| Formula | Symmetry | Functional | Result |
|---|---|---|---|
| Zr2Ti2PbGa | I4mm | MACE-MPA-0 (machine-learned potential) | unit cell volume 246.3 Å³; number of atoms in the cell 12 |
| CdB$_2$TiO$_6$ | R$\bar{3}$, No. 148 | SevenNet-0 (machine-learned potential) | cell volume V (hexagonal axes) 314.0 Å³; number of atoms in the cell 30 |
| PuAgBa$_3$S$_6$ | R$\bar{3}$c, No. 167 | r2SCAN+rVV10 | unit cell volume (hexagonal axes) 1778 Å³; number of atoms in the cell 66 |
| ZrY$_2$CaO$_6$ | Ibca, No. 73 | r²SCAN | unit cell volume 1146 Å³; number of formula units Z 8; volume per atom 14.33 Å³ |
| AlCuIrNb | F$\bar{4}$3m, No. 216 | PET-OMat-S+D3(BJ) (machine-learned potential) | cell volume V 230.8 Å³; number of formula units Z 4 |
| CuAgSe$_2$ | P2$_1$/c, No. 14 | r²SCAN | unit cell volume 325.4 Å³; number of atoms in the cell 16 |
| ScNiRuGa | F-43m | r²SCAN | volume of the unit cell (16 atoms) 225.6 Å³; volume per atom 14.10 Å³ |
| Zr2Sn3S2Se8 | P3m1 | rev-vdW-DF2 | unit cell volume (15 atoms) 379.1 Å³; volume per atom 25.27 Å³ |
| CsYSSe | R3m | PET-OMAD-S (machine-learned potential) | volume of the conventional unit cell (hexagonal axes) 353.9 Å³; number of formula units Z 3; volume per atom 29.49 Å³ |
| Zn$_3$Rh$_3$Mn | R$\bar{3}$m, No. 166 | r²SCAN | unit cell volume (hexagonal axes, 21 atoms) 312.9 Å³; volume per atom 14.90 Å³ |
| Ta3SiC | Cmcm | r²SCAN | unit-cell volume (20 atoms) 283.2 Å³; volume per atom 14.16 Å³ |
| Cu$_4$YCd | F$\bar{4}$3m, No. 216 | GGA-PBEsol | unit-cell volume (Z = 4) 359.6 Å³ |